First-principles data

Calculations on Rh<sub>2</sub>Cd<sub>5</sub> (space group No. 55) with r2SCAN meta-GGA yield a density of states at the Fermi energy of 0.40 per eV per atom.
With G₀W₀@r2SCAN, with spin-orbit coupling where it matters, averaged at 300 K, over all directions, we obtain for Al<sub>2</sub>GeSe (space group No. 115) a ⟨m<sub>h</sub>*⟩ (G₀W₀) of 0.46 m_e.